According to DFT (r2SCAN), Ti2V2Rh [I4/mmm] has an absolute value of eQV_zz/h at the vanadium nucleus of 3.97 MHz, a highest zero-field quadrupole resonance frequency of the V nuclei of 0.848 MHz, a V$_{zz}$ at the Rh nucleus of -5.43 ×10²¹ V/m² and an asymmetry parameter η of the Rh EFG tensor of 0.18.

According to DFT (r2SCAN), CaPd$_{14}$Bi [P4/mmm] has an absolute value of eQV_zz/h at the bismuth nucleus of 9.59 MHz and a highest zero-field quadrupole resonance frequency of the Bi nuclei of 1.60 MHz.

At the DFT (r2SCAN) level, Au$_5$In$_2$Al [Cm] shows an absolute value of eQV_zz/h at the aluminum nucleus of 8.74 MHz and a highest zero-field quadrupole resonance frequency of the Al nuclei of 2.37 MHz.

According to DFT (r2SCAN), Zr$_3$Ti$_3$Ga$_2$Si [P-62m] has an absolute value of eQV_zz/h at the titanium nucleus of 12.3 MHz, a highest zero-field quadrupole resonance frequency of the Ti nuclei of 2.57 MHz, a V$_{zz}$ at the Ga nucleus of 6.33 ×10²¹ V/m², an asymmetry parameter η of the Ga EFG tensor of 0.02, an absolute value of eQV_zz/h at the gallium nucleus of 26.2 MHz and a highest zero-field quadrupole resonance frequency of the Ga nuclei of 13.1 MHz.

At the r2SCAN+rVV10 level, Na$_3$Ba$_3$SbAs$_2$ [P-62m] shows an absolute value of eQV_zz/h at the barium nucleus of 64.8 MHz, a highest zero-field quadrupole resonance frequency of the Ba nuclei of 32.5 MHz, a V$_{zz}$ at the Sb nucleus of -5.69 ×10²¹ V/m², an asymmetry parameter η of the Sb EFG tensor of 0.00, an absolute value of eQV_zz/h at the antimony nucleus of 74.7 MHz and a highest zero-field quadrupole resonance frequency of the Sb nuclei of 22.4 MHz.

According to DFT (r2SCAN), Sr$_2$CaAu$_4$Ga$_3$ [P-4m2] has an absolute value of eQV_zz/h at the calcium nucleus of 2.08 MHz and a highest zero-field quadrupole resonance frequency of the Ca nuclei of 0.445 MHz.

At the DFT (r2SCAN) level, CaHoCuSe$_3$ [Cmcm] shows an absolute value of eQV_zz/h at the copper nucleus of 6.23 MHz and a highest zero-field quadrupole resonance frequency of the Cu nuclei of 3.17 MHz.

At the DFT (r2SCAN) level, ZrTi$_2$Pt$_4$Sb$_4$ [I-42m] shows an absolute value of eQV_zz/h at the titanium nucleus of 4.77 MHz and a highest zero-field quadrupole resonance frequency of the Ti nuclei of 1.02 MHz.

At the DFT (r2SCAN) level, Co8NiSi4B2 [I-42m] shows an absolute value of eQV_zz/h at the nickel nucleus of 15.8 MHz, a highest zero-field quadrupole resonance frequency of the Ni nuclei of 7.88 MHz, a V$_{zz}$ at the Si nucleus of 3.90 ×10²¹ V/m², an asymmetry parameter η of the Si EFG tensor of 0.34, a V$_{zz}$ at the B nucleus of 0.72 ×10²¹ V/m² and an asymmetry parameter η of the B EFG tensor of 0.49.

According to r2SCAN+rVV10, CsBaPS$_4$ [Pnma] has an absolute value of eQV_zz/h at the barium nucleus of 33.6 MHz, a highest zero-field quadrupole resonance frequency of the Ba nuclei of 17.3 MHz, a V$_{zz}$ at the P nucleus of -0.20 ×10²¹ V/m² and an asymmetry parameter η of the P EFG tensor of 0.77.

At the DFT (r2SCAN) level, CrMnCo$_2$ [P4/mmm] shows an absolute value of eQV_zz/h at the manganese nucleus of 7.23 MHz, a highest zero-field quadrupole resonance frequency of the Mn nuclei of 2.17 MHz, a V$_{zz}$ at the Co nucleus of 0.93 ×10²¹ V/m², an asymmetry parameter η of the Co EFG tensor of 0.70, an absolute value of eQV_zz/h at the cobalt nucleus of 9.43 MHz and a highest zero-field quadrupole resonance frequency of the Co nuclei of 1.91 MHz.

At the DFT (r2SCAN) level, SrPd$_6$As$_2$ [P4/mmm] shows an absolute value of eQV_zz/h at the arsenic nucleus of 99.6 MHz and a highest zero-field quadrupole resonance frequency of the As nuclei of 49.8 MHz.

According to r2SCAN+rVV10, SrLa$_2$SnN [P4/mmm] has an absolute value of eQV_zz/h at the lanthanum nucleus of 150 MHz, a highest zero-field quadrupole resonance frequency of the La nuclei of 32.2 MHz, a V$_{zz}$ at the Sn nucleus of 1.91 ×10²¹ V/m², an asymmetry parameter η of the Sn EFG tensor of 0.00, a V$_{zz}$ at the N nucleus of 2.01 ×10²¹ V/m² and an asymmetry parameter η of the N EFG tensor of 0.00.

At the DFT (r2SCAN) level, SrPd3B [I4mm] shows an absolute value of eQV_zz/h at the boron nucleus of 0.630 MHz and a highest zero-field quadrupole resonance frequency of the B nuclei of 0.315 MHz.

At the DFT (r2SCAN) level, double perovskite Sr$_2$DyNbO$_6$ shows an absolute value of eQV_zz/h at the niobium nucleus of 10.6 MHz and a highest zero-field quadrupole resonance frequency of the Nb nuclei of 1.69 MHz.

At the DFT (r2SCAN) level, La$_2$Pt$_8$Ge [Amm2] shows an absolute value of eQV_zz/h at the germanium nucleus of 31.5 MHz and a highest zero-field quadrupole resonance frequency of the Ge nuclei of 4.85 MHz.

At the DFT (r2SCAN) level, Ba2PdZn3Ge4 [P-4m2] shows an absolute value of eQV_zz/h at the palladium nucleus of 27.9 MHz and a highest zero-field quadrupole resonance frequency of the Pd nuclei of 8.38 MHz.

According to DFT (r2SCAN), HfPt2Cu [P4/mmm] has an absolute value of eQV_zz/h at the copper nucleus of 28.6 MHz and a highest zero-field quadrupole resonance frequency of the Cu nuclei of 14.3 MHz.

According to r2SCAN+rVV10, KNaAsSe$_3$ [Cmcm] has an absolute value of eQV_zz/h at the sodium nucleus of 1.08 MHz, a highest zero-field quadrupole resonance frequency of the Na nuclei of 0.541 MHz, a V$_{zz}$ at the As nucleus of 13.1 ×10²¹ V/m², an asymmetry parameter η of the As EFG tensor of 0.41, an absolute value of eQV_zz/h at the arsenic nucleus of 98.4 MHz and a highest zero-field quadrupole resonance frequency of the As nuclei of 50.6 MHz.

At the r2SCAN+rVV10 level, Cs$_2$RbInBi$_2$ [Ibam] shows an absolute value of eQV_zz/h at the rubidium nucleus of 17.9 MHz, a highest zero-field quadrupole resonance frequency of the Rb nuclei of 9.52 MHz, a V$_{zz}$ at the In nucleus of 0.87 ×10²¹ V/m², an asymmetry parameter η of the In EFG tensor of 0.69, an absolute value of eQV_zz/h at the indium nucleus of 16.2 MHz and a highest zero-field quadrupole resonance frequency of the In nuclei of 2.59 MHz.

According to DFT (r2SCAN), Sc$_2$CuAl$_8$ [P4/mmm] has an absolute value of eQV_zz/h at the copper nucleus of 4.35 MHz and a highest zero-field quadrupole resonance frequency of the Cu nuclei of 2.18 MHz.

At the DFT (r2SCAN) level, Mn$_2$Bi$_3$ [R-3c] shows an absolute value of eQV_zz/h at the bismuth nucleus of 517 MHz and a highest zero-field quadrupole resonance frequency of the Bi nuclei of 84.3 MHz.

At the r2SCAN+rVV10 level, TaV$_3$Se$_8$ [R-3m] shows an absolute value of eQV_zz/h at the vanadium nucleus of 3.31 MHz and a highest zero-field quadrupole resonance frequency of the V nuclei of 0.696 MHz.

At the r2SCAN+U+rVV10 level, MnNbCl$_6$ [C2/c] shows an absolute value of eQV_zz/h at the niobium nucleus of 87.9 MHz and a highest zero-field quadrupole resonance frequency of the Nb nuclei of 14.7 MHz.

At the DFT (r2SCAN) level, LaRuSiN [P4/nmm] shows an absolute value of eQV_zz/h at the nitrogen nucleus of 0.495 MHz and a highest zero-field quadrupole resonance frequency of the N nuclei of 0.371 MHz.

At the DFT (r2SCAN) level, LiBaBiS$_3$ [Pnma] shows an absolute value of eQV_zz/h at the barium nucleus of 7.70 MHz, a highest zero-field quadrupole resonance frequency of the Ba nuclei of 3.85 MHz, a V$_{zz}$ at the Bi nucleus of 3.30 ×10²¹ V/m², an asymmetry parameter η of the Bi EFG tensor of 0.98, an absolute value of eQV_zz/h at the bismuth nucleus of 33.7 MHz and a highest zero-field quadrupole resonance frequency of the Bi nuclei of 5.15 MHz.

According to DFT (r2SCAN), Ti$_2$Ni$_3$Cu$_2$ [C2/m] has an absolute value of eQV_zz/h at the copper nucleus of 6.21 MHz and a highest zero-field quadrupole resonance frequency of the Cu nuclei of 3.37 MHz.

At the DFT (r2SCAN) level, CaThN$_2$ [I4$_1$/amd] shows an absolute value of eQV_zz/h at the thorium nucleus of 1002 MHz, a highest zero-field quadrupole resonance frequency of the Th nuclei of 301 MHz, a V$_{zz}$ at the N nucleus of -1.48 ×10²¹ V/m², an asymmetry parameter η of the N EFG tensor of 0.78, an absolute value of eQV_zz/h at the nitrogen nucleus of 0.734 MHz and a highest zero-field quadrupole resonance frequency of the N nuclei of 0.694 MHz.

According to r2SCAN+U, ordered K$_{0.5}$Li$_{0.5}$NpBr$_4$ [P-1] has an absolute value of eQV_zz/h at the lithium nucleus of 0.109 MHz and a highest zero-field quadrupole resonance frequency of the Li nuclei of 0.055 MHz.

According to DFT (r2SCAN), La$_2$FeZnN [P4/mmm] has an absolute value of eQV_zz/h at the nitrogen nucleus of 0.282 MHz and a highest zero-field quadrupole resonance frequency of the N nuclei of 0.211 MHz.

At the DFT (r2SCAN) level, Zr$_2$PdSb [P2$_1$/m] shows an absolute value of eQV_zz/h at the antimony nucleus of 54.5 MHz and a highest zero-field quadrupole resonance frequency of the Sb nuclei of 15.3 MHz.

At the DFT (r2SCAN) level, RbKH2Cl4 [I422] shows an absolute value of eQV_zz/h at the potassium nucleus of 0.388 MHz, a highest zero-field quadrupole resonance frequency of the K nuclei of 0.194 MHz, a V$_{zz}$ at the H nucleus of 0.53 ×10²¹ V/m², an asymmetry parameter η of the H EFG tensor of 0.01, an absolute value of eQV_zz/h at the hydrogen nucleus of 0.037 MHz and a highest zero-field quadrupole resonance frequency of the H nuclei of 0.028 MHz.